DFT results

formula, space group, theory, r²SCAN spin-splitting energy ΔE at the VBM [meV], r²SCAN linear spin-splitting constant α_VBM [eV Å], relative weight of the Rashba component in the r2SCAN valence-band-edge spin texture [%], conduction-band-edge spin splitting calculated with r²SCAN [meV]
tetragonal ordered In0.5Al0.5P, P-4m2, r²SCAN with spin-orbit coupling, 0.000, 0.02, 0.00, 0.000